DFT results

When Rb3TiCl4F2 (I4/mmm) is calculated with HSE, the largest magnitude of the magnetisation integrated over one Ti-centred atomic sphere is 0.65 Bohr magnetons.

When FrZnNiF6 (Imma) is calculated with HSE, the largest magnitude of the magnetisation integrated over one Ni-centred atomic sphere is 0.86 Bohr magnetons.

We ran HSE on AcMgOsO6 (P312) and found that its largest magnitude of the magnetisation integrated over one Os-centred atomic sphere is 0.44 Bohr magnetons.